We ran r²SCAN on Sn15Zn16AgAs24N8 [P1] (remark: the magnetic order is undecided) and found that its total magnetic moment per formula unit is 0.00 Bohr magnetons.